Calculated properties

evGW0 run on AgAl3As2Te2 (P-4m2) finished: computed E_gap = 2.01 eV
r²SCAN run on GaAsSe (Pnma) finished: computed E_gap = 1.36 eV